First-principles data

B1 ScSb by LDA → unit cell volume 190.4 Å³, number of formula units Z 4, volume per atom 23.80 Å³
In4Bi2SeS7 (Cm) by PBEsol → unit cell volume 727.2 Å³, number of formula units Z 2